Computed values

## CaHfWO6 [P-31c]
r²SCAN results
effective mass of electrons in the (001) plane: 2.4 m₀
c-axis electron effective mass: 4.2 m₀

## FrZnGaF6 [Imma]
r²SCAN results
electron effective mass along a: 0.44 m₀
electron effective mass along [010]: 0.45 m₀
c-axis electron effective mass: 0.45 m₀

## KLiPtCl6 [P312]
r²SCAN+rVV10 results
effective mass of electrons in the (001) plane: 7.5 m₀
c-axis electron effective mass: 4.4 m₀

## Sn2Nb2O7 [C2/m]
r²SCAN results
effective mass of electrons at an angle of 36° to the crystallographic c axis: 1.1 m₀
electron effective mass along [010]: 1.3 m₀
m_n* at 36° to the bc-plane normal: 2.1 m₀

## Na2Tl2B10O17 [C2/c]
r²SCAN results
electron effective mass along [010]: 1.8 m₀
effective mass of electrons at an angle of 2° to the crystallographic c axis: 3.3 m₀
m_n* at 2° to the bc-plane normal: 17 m₀

## C16H13BrN2O3 [Cc]
r²SCAN+rVV10 results
m_n* at 14° to the bc-plane normal: 1.8 m₀
electron effective mass along [010]: 3.4 m₀
effective mass of electrons at an angle of 14° to the crystallographic c axis: 16 m₀

## Rb2PtF4 [P4/mmm]
r²SCAN results
effective mass of electrons in the (001) plane: 2.2 m₀

## SrGeS3 [C2/m]
r²SCAN+rVV10 results
electron effective mass m* parallel to the reciprocal axis a*: 0.69 m₀
electron effective mass along [010]: 0.88 m₀
c-axis electron effective mass: 1.5 m₀

## TiOF2 (titanyl fluoride) [C2221]
r²SCAN+rVV10 results
electron effective mass along a: 6.2 m₀
c-axis electron effective mass: 7.1 m₀
electron effective mass along [010]: 24 m₀

## GaSe (gallium monoselenide) [C2/m]
r²SCAN+rVV10 results
electron effective mass along [010]: 0.22 m₀
m_e* at 4° from the ab-plane normal: 0.35 m₀
conduction-band effective mass at 4° from the a axis: 0.43 m₀
lab value: GaSe (phase not stated): electron mass 0.17 m_e (in the basal plane, direct-gap conduction band minimum)

## Cs3NaHg2F8 [P-3m1]
r²SCAN results
effective mass of electrons in the (001) plane: 0.78 m₀
c-axis electron effective mass: 0.72 m₀

## MnC6O6N2H6S2F6 [P-1]
r²SCAN+U+rVV10 results
conduction-band effective mass at 22° from [110]: 4.0 m₀
conduction-band effective mass at 4° from [1−10]: 7.5 m₀